Simulation summary

CaMgP<sub>2</sub>Sr (Cmc2<sub>1</sub>), (011) face
functional: r²SCAN
surface energy σ: 0.88 J/m²

CaCu5-type Co<sub>5</sub>Y, (20-21) face
functional: r²SCAN
surface energy σ: 2.08 J/m²

As<sub>2</sub>SrZn<sub>2</sub> (P-3m1), Sr monovacancy, growth conditions giving the lowest defect formation energy
functional: r2SCAN with HSE06 band edges
defect formation energy at mid-gap: 0.06 eV

rocksaline MgMoN<sub>2</sub>, uniaxial [0001] strain of -1%
functional: DD-r2SCANH
computed smallest valence-to-conduction band gap at the same k-point: 2.200 eV

Ga<sub>2</sub>SiSrZn (Imm2)
functional: r²SCAN
bare Drude plasma energy: 4.30 eV
lowest principal unscreened plasma frequency: 3.06 eV
energy of the lowest plasmon mode: 13.22 eV
total solar absorptance of an opaque surface: 43 %
VLT (10 nm film): 17 %
width of the energy range where the principal components of Re ε differ in sign: 0.45 eV

BiGa3O6 (Pnma)
functional: r2SCAN+rVV10
mass density: 7.78 g/cc
signed distance to the hull of all other phases (positive above): 55 meV/atom
E<sub>coh</sub>: 4.78 eV/atom

Al3BN4 (Cm), holes
functional: HSE06 with spin–orbit coupling
peak thermoelectric power factor per relaxation time at 300 K for a thermopower magnitude of 100 μV/K or more: 11 ×10¹⁰ W/(m K² s)

lithium dysprosium tungstate (P2/c), neutral O monovacancy, oxygen-rich environment
functional: r²SCAN
formation enthalpy: 5.26 eV

Ir<sub>2</sub>NTi<sub>6</sub> (C2/m)
functional: r²SCAN
plasma frequency: 3.15 eV
√⟨v_F²⟩: 2.59 ×10⁵ m/s
ρλ: 13.8 ×10⁻¹⁶ Ω m²
lowest Drude plasma frequency: 2.96 eV
max. plasma freq.: 3.48 eV
resistivity scaling figure of merit ρλ for the best axis: 11.9 ×10⁻¹⁶ Ω m²

CdSeTeZn (Cc), electron carriers
functional: r2SCAN with spin–orbit coupling
Seebeck coefficient at 300 K and a carrier concentration of 1e+18 cm⁻³: -210 μV K⁻¹
Seebeck coefficient at 300 K and a carrier concentration of 1e+19 cm⁻³: -70 μV K⁻¹

Ta<sub>2</sub>Ni(110)/MgPd(110) junction
functional: r2SCAN+rVV10
work of separation (WoS): 3.55 J/m²
shortest nearest-neighbour distance across the interface: 2.58 Å
contact potential difference: -0.24 eV

Cu<sub>2</sub>GeSSe<sub>2</sub> (Cmc2<sub>1</sub>)
functional: r²SCAN
C<sub>11</sub>: 120 GPa
C<sub>12</sub>: 53.5 GPa
C<sub>13</sub>: 38.6 GPa
C<sub>22</sub>: 119 GPa
C<sub>23</sub>: 38.7 GPa
C<sub>33</sub>: 139 GPa

Ba4Rh2AgZn (P-6m2)
functional: r2SCAN+rVV10
zz component of the Ag electric-field-gradient tensor in its principal axis system: 12.0 ×10²¹ V/m²
η<sub>Q</sub>(Ag): 0.00
zz component of the Zn electric-field-gradient tensor in its principal axis system: 8.22 ×10²¹ V/m²
η<sub>Q</sub>(Zn): 0.00
abs(C<sub>Q</sub>) for Zn: 24.3 MHz
highest nuclear quadrupole resonance frequency of zinc: 7.28 MHz

NdO<sub>2</sub>Rb (R-3m), hole transport
functional: HSE
peak relaxation-time-normalized power factor at 300 K: 58 ×10¹⁰ W/(m K² s)
peak relaxation-time-normalized power factor at 600 K: 69 ×10¹⁰ W/(m K² s)
peak relaxation-time-normalized power factor at 900 K: 69 ×10¹⁰ W/(m K² s)

CaF<sub>4</sub>La<sub>2</sub>S<sub>2</sub> (I4/mmm)
functional: r2SCAN shifted to the HSE06 gap
computed energy difference ΔE (absorption onset minus band gap): 0.72 eV
optical absorption edge at 10 μm⁻¹ (direct transitions only): 4.41 eV
linear absorption coefficient (direct transitions, 589 nm): 0.00 per μm
ideal PCE at 0.5 μm absorber thickness (direct transitions only): 2.4 %

O<sub>6</sub>Pt<sub>2</sub>Sr<sub>3</sub> (C2/c), hole transport
functional: r2SCAN with spin–orbit coupling
remark: The holes are so heavy that they may hop rather than move in bands, which the calculation assumes
peak relaxation-time-normalized power factor at 300 K: 6.2 ×10¹⁰ W/(m K² s)
peak relaxation-time-normalized power factor at 600 K: 6.7 ×10¹⁰ W/(m K² s)
peak relaxation-time-normalized power factor at 900 K: 7.3 ×10¹⁰ W/(m K² s)

TiGe2O6 (C2/c), holes
functional: HSE06 with spin–orbit coupling
Seebeck coefficient at 300 K and a carrier concentration of 1e+18 cm⁻³: 706 μV K⁻¹
Seebeck coefficient at 300 K and a carrier concentration of 1e+19 cm⁻³: 508 μV K⁻¹
Seebeck coefficient at 300 K and a carrier concentration of 1e+20 cm⁻³: 312 μV K⁻¹
Seebeck coefficient at 300 K and a carrier concentration of 1e+21 cm⁻³: 132 μV K⁻¹

I<sub>4</sub>SW (P-1)
functional: r2SCAN+D3(BJ)
strong-absorption onset (α = 10 μm⁻¹): 1.023 eV
reflectance at 589 nm: 32.49 %
refractive index at 589 nm: 2.928
k at 589 nm: 1.385
refractive index at 193 nm: 1.599
k at 193 nm: 0.975

AgGaMgTe<sub>3</sub> (Cm)
functional: r2SCAN+rVV10
max. phonon frequency: 284 cm^-1
frequency of the uppermost LO branch as q → 0: 284 cm^-1
phonon band centre: 131 cm^-1
Debye temperature Θ<sub>D</sub> based on the mean phonon frequency ⟨ω⟩: 250 K
largest phonon DOS gap: 11 cm^-1
zero-point vibrational energy: 24.3 meV/atom

TiO2-ended SrTiO<sub>3</sub>(001) (cubic perovskite type) with a Mo(110) overlayer
functional: r2SCAN+rVV10
equilibrium interfacial distance d<sub>0</sub>: 1.87 Å

A-lanthanum sesquioxide, pair made of a La monovacancy and a Si substitutional on La
functional: r²SCAN
remark: Si_La–v_La can rearrange into a lower defect
binding energy of the complex (Si<sub>La</sub> (q = +1) + V<sub>La</sub> (q = -3) → (Si<sub>La</sub>-V<sub>La</sub>) (q = -2), > 0 is attractive): 0.87 eV

amorphous As25Te49Se26
functional: r2SCAN+rVV10
remark: a learned potential made the glass
ρ: 5.17 g/cc

CoInNiTi (F-43m)
functional: r²SCAN
plasma frequency: 3.00 eV
√⟨v_F²⟩: 4.39 ×10⁵ m/s
ρλ: 25.7 ×10⁻¹⁶ Ω m²
transport spin polarization P<sub>t</sub>: 98 %

HfMg<sub>3</sub>MnN<sub>6</sub>Ti (C2)
functional: LAK
directional harmonic mean hole mass ⟨1/m<sub>h</sub>*⟩⁻¹: 0.621 m0
largest single-site spin moment (m<sub>max</sub>): 3.004 μ_B